Simulation summary

Task: estimate the r2SCAN result for Sc2SeS (R-3m).
Answer: average Bader volume of Sc 11.1 Å3, average Bader volume of Se 29.0 Å3 and average Bader volume of S 24.9 Å3

Q: What does r2SCAN give for Ni6GaAl3 (P21/m)?
A: The average Bader volume of Ni is 14.4 Å3, the average Bader volume of Ga is 11.7 Å3 and the average Bader volume of Al is 5.5 Å3.

Q: What does r2SCAN+U give for CoGeRuO6 (P-31c)?
A: The average Bader volume of Co is 8.9 Å3, the average Bader volume of Ge is 6.0 Å3, the average Bader volume of Ru is 9.4 Å3 and the average Bader volume of O is 11.2 Å3.

Q: What does r2SCAN give for BiSn$_4$In$_7$ (C2/m, no. 12)?
A: The average Bader volume of In is 25.7 Å3, the average Bader volume of Sn is 29.3 Å3 and the average Bader volume of Bi is 32.7 Å3.

Task: estimate the r2SCAN+rVV10 result for CsMnAmSe3 (Cmcm).
Answer: average Bader volume of Cs 38.4 Å3, average Bader volume of Mn 14.5 Å3, average Bader volume of Am 21.1 Å3 and average Bader volume of Se 37.9 Å3

Q: What does r2SCAN give for AlSrF$_5$ (C2/c, no. 15)?
A: The average Bader volume of Sr is 16.7 Å3, the average Bader volume of Al is 3.1 Å3 and the average Bader volume of F is 16.2 Å3.

Task: estimate the r2SCAN+rVV10 result for C$_{12}$H$_{13}$CsO$_9$ (P-1, no. 2).
Answer: average Bader volume of Cs 36.3 Å3, average Bader volume of H 4.3 Å3, average Bader volume of C 6.7 Å3 and average Bader volume of O 16.8 Å3

Task: estimate the r2SCAN result for Pt$_9$PdNi$_2$ (P4/mmm, no. 123).
Answer: average Bader volume of Ni 9.9 Å3, average Bader volume of Pd 13.5 Å3 and average Bader volume of Pt 15.8 Å3

Q: What does r2SCAN give for Zn$_2$Au$_2$Cu$_5$ (C2, no. 5)?
A: The average Bader volume of Cu is 11.9 Å3, the average Bader volume of Au is 18.7 Å3 and the average Bader volume of Zn is 11.5 Å3.

Q: What does r2SCAN give for Mo$_4$WV (Cmmm, no. 65)?
A: The average Bader volume of V is 10.6 Å3, the average Bader volume of W is 17.3 Å3 and the average Bader volume of Mo is 16.0 Å3.

Q: What does r2SCAN give for AlAgMg$_{14}$ (P4/mmm, no. 123)?
A: The average Bader volume of Mg is 16.6 Å3, the average Bader volume of Ag is 53.0 Å3 and the average Bader volume of Al is 58.3 Å3.

Task: estimate the r2SCAN result for ZrRhPdAu (Pmmm).
Answer: average Bader volume of Zr 12.3 Å3, average Bader volume of Rh 17.2 Å3, average Bader volume of Pd 16.6 Å3 and average Bader volume of Au 19.0 Å3

Task: estimate the r2SCAN+rVV10 result for TeS7Cl2 (Pnma).
Answer: average Bader volume of Te 24.6 Å3, average Bader volume of S 25.3 Å3 and average Bader volume of Cl 29.2 Å3

Task: estimate the r2SCAN+rVV10 result for Ga$_2$Ba$_2$As$_2$P (C2/m, no. 12).
Answer: average Bader volume of Ba 28.2 Å3, average Bader volume of Ga 17.3 Å3, average Bader volume of As 33.3 Å3 and average Bader volume of P 29.5 Å3

Q: What does r2SCAN give for YScCuGa (F-43m)?
A: The average Bader volume of Y is 16.0 Å3, the average Bader volume of Sc is 12.7 Å3, the average Bader volume of Cu is 23.1 Å3 and the average Bader volume of Ga is 28.0 Å3.

Task: estimate the r2SCAN result for Zn$_2$Cu$_3$La (Cmcm, no. 63).
Answer: average Bader volume of La 23.0 Å3, average Bader volume of Cu 16.1 Å3 and average Bader volume of Zn 14.8 Å3

Q: What does r2SCAN+rVV10 give for C$_{11}$H$_{12}$ClNO$_3$ (P-1, no. 2)?
A: The average Bader volume of C is 8.9 Å3, the average Bader volume of H is 6.3 Å3, the average Bader volume of O is 15.3 Å3, the average Bader volume of N is 7.1 Å3 and the average Bader volume of Cl is 30.3 Å3.

Q: What does r2SCAN+U give for Ti$_4$MgO$_8$ (P1, no. 1)?
A: The average Bader volume of Mg is 4.9 Å3, the average Bader volume of Ti is 7.7 Å3 and the average Bader volume of O is 14.8 Å3.

Task: estimate the r2SCAN+U+rVV10 result for Fe2SbCl8 (C2/m).
Answer: average Bader volume of Fe 12.5 Å3, average Bader volume of Sb 17.8 Å3 and average Bader volume of Cl 31.3 Å3

Q: What does r2SCAN+rVV10 give for monoclinic YNa$_3$Cl$_6$ (P2$_1$/c, no. 14)?
A: The average Bader volume of Na is 9.6 Å3, the average Bader volume of Y is 13.7 Å3 and the average Bader volume of Cl is 33.5 Å3.

Task: estimate the r2SCAN result for Al$_5$NiMn$_4$ (P4/mmm, no. 123).
Answer: average Bader volume of Mn 15.7 Å3, average Bader volume of Ni 18.3 Å3 and average Bader volume of Al 10.6 Å3

Q: What does r2SCAN give for Cu$_3$Zr$_2$Sc$_3$ (Immm, no. 71)?
A: The average Bader volume of Sc is 12.1 Å3, the average Bader volume of Zr is 22.7 Å3 and the average Bader volume of Cu is 22.6 Å3.

Task: estimate the r2SCAN result for TiHf$_2$N$_2$ (C2/m, no. 12).
Answer: average Bader volume of Hf 14.1 Å3, average Bader volume of Ti 13.2 Å3 and average Bader volume of N 11.9 Å3

Task: estimate the r2SCAN result for PbSi7P10 (P1).
Answer: average Bader volume of Pb 29.1 Å3, average Bader volume of Si 9.0 Å3 and average Bader volume of P 27.8 Å3